Simulation summary

Crystal; Symmetry; Method; Remark; Result
Li2NbO6Ta; R3; PET-OMAD-S (machine-learned potential); -; "unit-cell volume (hexagonal axes) 332.0 Å³; number of formula units Z 3; volume per atom 11.07 Å³"
SrTe; P63/mmc; PET-MAD-S 1.6 (machine-learned potential); -; "volume of the unit cell (4 atoms) 151.8 Å³; volume per atom 37.95 Å³"
Al4Ge4Sc3Y; Cm; r2SCAN; -; unit cell volume (Z = 2) 444.3 Å³
CTeV2; P63/mmc; PBEsol; -; "unit cell volume 107.0 Å³; number of atoms in the cell 8"
MoSe4Ta2Te2; P3m1; r²SCAN+rVV10; -; volume of the unit cell (Z = 1) 216.6 Å³
Cu4GaIn3O8; P-3m1; MACE-MPA-0 (machine-learned potential); -; "volume of the unit cell (16 atoms) 218.2 Å³; volume per atom 13.64 Å³"
YTaN2O; P4mm; r2SCAN; -; "unit cell volume (Z = 1) 68.03 Å³; volume per atom 13.61 Å³"
Bi2Se4Sn; R-3m; r²SCAN+rVV10; -; "volume of the unit cell (hexagonal axes, 21 atoms) 597.2 Å³; volume per atom 28.44 Å³"
Ho2Na3SbSe6; C2/m; r²SCAN+rVV10; -; "volume of the unit cell 599.8 Å³; number of formula units Z 2"
Cr8Mn3Si5; Pm-3m; HSE06; doubtful; "conventional cell volume 194.1 Å³; number of formula units Z 1"
AlBrLa; P-3m1; r²SCAN+rVV10; -; "volume of the conventional unit cell 181.8 Å³; number of formula units Z 2; volume per atom 30.30 Å³"
Mg3STe2; P3m1; HSE06; -; unit-cell volume (12 atoms) 355.9 Å³
BaCuGa2Pd; P4/nmm; PBEsol; -; "cell volume 201.2 Å³; number of formula units Z 2; volume per atom 20.12 Å³"
ordered In0.5Ga0.5N; P-3m1; MACE-MPA-0 (machine-learned potential); -; "volume of the conventional unit cell 136.3 Å³; number of atoms in the cell 12"
Zr5Ga; Cmmm; PET-OMat-S (machine-learned potential); -; "unit-cell volume 259.1 Å³; number of atoms in the cell 12"
Hf2N2Zr; C2/m; HSE06; -; unit cell volume (Z = 2) 140.2 Å³
Ag2Ni5; C2/m; PET-OMat-S (machine-learned potential); -; "unit cell volume 178.3 Å³; number of formula units Z 2"
Ti2SeO; P-62m; BEEF-vdW; -; "unit cell volume 168.9 Å³; number of formula units Z 3"
MgAg2Cu; I4/mmm; r²SCAN+SOC; -; "unit-cell volume 127.7 Å³; number of atoms in the cell 8"
ScSe2Tl; R-3m; r²SCAN+rVV10; -; "cell volume (hexagonal axes, 12 atoms) 307.7 Å³; volume per atom 25.64 Å³"
Ir2W; Fd-3m; PET-OMat-S (machine-learned potential); -; "volume of the unit cell 376.6 Å³; number of atoms in the cell 24; volume per atom 15.69 Å³"
Ca3O6S; P21/m; LDA; -; "unit cell volume 258.5 Å³; number of formula units Z 2"
In3NAs2; Imm2; SevenNet-0 (machine-learned potential); -; cell volume V (12 atoms) 295.9 Å³
Rb6As2TeSe3S4; P21/m; HSE06; -; "cell volume V 1170 Å³; number of formula units Z 2; volume per atom 36.56 Å³"